DFT results

With DFT (r2SCAN), we obtain for orthorhombic La₂InSn₂ [Immm] a total spin moment per formula unit of 0.00 μB.
Calculations on delafossite CuCoO₂ [R3̄m] with r²SCAN+U yield a total spin moment per formula unit of 0.00 μB.
Calculations on Y3Mg2Cu3 [P63/mcm] with DFT (r2SCAN) yield a total spin moment per formula unit of 0.00 μB.
With PBE+U, we obtain for rhombohedral ErZrC₂ [R3̄m] (remark: another spin order may be lower) a total spin moment per formula unit of 3.01 μB.
With DFT (r2SCAN), we obtain for orthorhombic HfZn [Pnma] a total spin moment per formula unit of 0.00 μB.
With DFT (r2SCAN), we obtain for triclinic Dy₁₆O₂₃(O₂) [P1] (remark: 4f moments left out) a total spin moment per formula unit of 0.00 μB.
With r²SCAN+rVV10, we obtain for Sc2Mg2Co [I4/mmm] a total spin moment per formula unit of 0.00 μB.
Calculations on triclinic SrCo₂P₂O₈ [P1̄] with DFT (r2SCAN) (remark: other calculations of this phase find no net moment) yield a total spin moment per formula unit of 3.00 μB.